Crystal; Symmetry; Theory; Result
trigonal La₆MgGe₂Se₁₄; P3; r2SCAN+rVV10; "shear modulus of elasticity 29.6 GPa; Young's modulus (Y) 75.8 GPa; Poisson's coefficient ν 0.28; theoretical density 5.74 g/cm3; incompressibility K 57.3 GPa; universal elastic anisotropy (A_U) 0.11"
In4Sb3P; P-43m; r2SCAN+rVV10; "shear modulus of elasticity 24 GPa; Young's modulus (Y) 63 GPa"